Q: What does r2SCAN give for TiCoIrSn (F-43m)?
A: The single-crystal elastic constant C11 is 247 GPa, the single-crystal elastic constant C12 is 170 GPa and the single-crystal elastic constant C44 is 109 GPa.

Task: estimate the PBEsol result for Sc3SbO3 (C2/m).
Answer: crystallographic density Dx 4.825 g/cm^3, nearest-neighbor distance averaged over all atoms 2.189 Å, a-axis length 12.22 Å, b-axis lattice constant 3.482 Å, lattice constant c 11.09 Å and angle between the a and c axes of the conventional cell 117.3 deg

Task: estimate the r²SCAN+rVV10 result for Cs8Pb3Sn2S4 (P1).
Answer: crystallographic density Dx 4.74 g/cm^3, energy above the convex hull of competing phases 59 meV atom⁻¹ and energy of cohesion 2.91 eV per atom

Task: estimate the r²SCAN+rVV10 result for LiPbAcTe3 (P2_1/m).
Answer: principal EFG component Vzz at the Ac site 10.4 ×10²¹ V/m² and (Vxx − Vyy)/Vzz at the Ac site 0.80

Task: estimate the r2SCAN result for BaAu2HfSe3S (P1).
Answer: effective mass of electrons 0.56 m₀

Task: estimate the r²SCAN+rVV10 result for HfSi2(010) (Cmcm) covered by HfRu(100) (Pm-3m).
Answer: work of separation 4.90 J/m2, minimum interfacial distance 2.32 Å and work function of HfRu minus that of HfSi2 -1.44 eV

Task: estimate the r2SCAN result for LaYGa3 (Cmcm).
Answer: bulk modulus B 73 GPa

Task: estimate the r2SCAN result for W3Mo (R-3m).
Answer: bulk modulus B 309 GPa